Simulation summary

Q: What does DFT-r2SCAN give for La3Au2In4 [No. 12]?
A: The 400–700 nm absorption cross section per volume of a sphere in water in the small-particle limit is 16 μm²/μm³ and the 700–1350 nm absorption cross section per volume of a sphere in water in the small-particle limit is 4.2 μm²/μm³.

Task: estimate the DFT-r2SCAN result for Sc2ZrRh4Zn [No. 166].
Answer: 400–700 nm absorption cross section per volume of a sphere in water in the small-particle limit 16 μm²/μm³ and 700–1350 nm absorption cross section per volume of a sphere in water in the small-particle limit 5.8 μm²/μm³

Q: What does r2SCAN+rVV10 give for La6SbAs2P3 [No. 12]?
A: The 400–700 nm absorption cross section per volume of a sphere in water in the small-particle limit is 10 μm²/μm³ and the 700–1350 nm absorption cross section per volume of a sphere in water in the small-particle limit is 4.9 μm²/μm³.

Q: What does DFT-r2SCAN give for Cr2MnCo [No. 216]?
A: The 400–700 nm absorption cross section per volume of a sphere in water in the small-particle limit is 8.3 μm²/μm³ and the 700–1350 nm absorption cross section per volume of a sphere in water in the small-particle limit is 2.7 μm²/μm³.